Crystal, Symmetry, Method, Bulk elastic modulus [GPa]
Sc6MnAl2, P-62m, r²SCAN, 67
Au3 Ba4, C2/m, r²SCAN, 21